Simulation summary

1. SnV2Te4 (space group C2/m, no. 12): DFT-PBEsol unit cell volume 342.4 Å³, number of atoms in the cell 14